Computed values

DFT (r2SCAN) run on Ba3AlAs3 in Cmce finished: net moment = 0.00 μB per formula unit
DFT (r2SCAN) run on Fe3CoB3 in Pnma finished: net magnetic moment = 7.7 μB/formula unit
DFT (r2SCAN) run on AlRhSr in No. 129 finished: magnetic moment per formula unit = 0.00 μB
r²SCAN+rVV10 run on Th3CeO8 in No. 166 finished: magnetic moment = 0.00 μB/formula unit
DFT (r2SCAN) run on Hf3Ge2Nb2N4 in P-6m2 finished: total spin moment = 0.00 μB/formula unit
r²SCAN+U run on CrMnTbO6 in No. 63 (remark: 4f moments left out) finished: total magnetic moment = 0.00 μB per formula unit
r²SCAN+rVV10 run on K2Zn3SnAs4 in Cm finished: magnetic moment = 0.00 μB/formula unit
vdW-DF2 run on In4Co6PdAu in No. 156 (remark: another spin order may be lower) finished: magnetic moment per formula unit = 6.98 μB
DFT-PBEsol run on CoRuNi16 in C2/m (remark: another spin order may be lower) finished: magnetic moment per formula unit = 12.71 μB
TPSS run on Au2V in No. 139 (remark: not the ground state) finished: magnetic moment per formula unit = 1.89 μB
r²SCAN+D4 run on CrTe3 in No. 2 finished: magnetic moment = 0.00 μB per formula unit
DFT (r2SCAN) run on Nb7Cu6 in R-3m finished: net magnetic moment = 0.00 μB/formula unit